compound  space group  theory  remark  result
Mg₃₀ZnVO₃₂  No. 123  r2SCAN+U  -  total spin moment per formula unit 3.00 μB
Co₃IrNi  No. 8  HSE06  another spin order may be lower  magnetic moment 8.08 μB/formula unit